Q: What does LDA give for CsCl-type YTl (Pm-3m)?
A: The volume of the conventional unit cell (2 atoms) is 50.05 Å³ and the volume per atom is 25.03 Å³.